DFT results

formula; symmetry; functional; unit cell volume (Z = 2) [Å³]
AsRbSr; P4/nmm; r²SCAN+rVV10; 232.8